crystal & symmetry & theory & result \\
\hline
Pt$_{3}$Sn$_{2}$Zn$_{5}$ & P$\bar{6}$m2, No. 187 & r2SCAN & volume of the conventional unit cell 684.0 Å³; number of formula units Z 4 \\
CuIr$_{2}$Nb & P4/mmm, No. 123 & r2SCAN & cell volume (4 atoms) 57.44 Å³; volume per atom 14.36 Å³ \\
CdO & F-43m & PBEsol & volume of the conventional unit cell 130.6 Å³; number of atoms in the cell 8 \\
Ag$_{4}$Mg$_{5}$Tl & P4/mmm, No. 123 & r2SCAN & unit-cell volume 191.5 Å³; number of atoms in the cell 10 \\